{"formula": "SrNi2Ge", "sg": "P63/mmc", "case": "Pd substituting for Ni, 1 in 16", "xc": "LDA", "remark": "doubtful: it includes the strain energy of another functional's geometry", "substitution energy [eV]": -0.28}
{"formula": "tetragonal yttrium dicarbide", "sg": "I4/mmm", "case": "Si_C, 1/16 substitution", "xc": "HSE", "substitution energy [eV]": 1.77}